* Ca3In2Si3O12 (Ia-3d), F on O's site, in the growth that favours it most: r²SCAN with HSE06 band edges E_form at the VBM (q = +1) -2.31 eV, E_form at the VBM (q = -1) 7.92 eV
* La2MgNiO6 (R-3), Mg on Ni's site, in the growth that favours it most: r²SCAN with HSE06 band edges (remark: further charges may be stable) E_form at the VBM (q = 0) 3.31 eV, E_form at the VBM (q = -1) 3.64 eV, E_form at the VBM (q = -2) 4.66 eV
* In₂TeO₆ (P321), vacancy on the Te sublattice, 1a site (0, 0, 0), most favorable growth conditions for the defect: r²SCAN with HSE06 band edges E_form at the VBM (q = +1) 7.86 eV, E_form at the VBM (q = 0) 10.11 eV, E_form at the VBM (q = -1) 12.81 eV, E_form at the VBM (q = -2) 15.35 eV, E_form at the VBM (q = -3) 18.38 eV, E_form at the VBM (q = -4) 21.77 eV
* In2Se3 (Imm2), Se on In's site, in the growth that favours it most: r²SCAN+rVV10 with HSE06 band edges E_form at the VBM (q = +1) 1.36 eV, E_form at the VBM (q = 0) 1.52 eV, E_form at the VBM (q = -1) 2.00 eV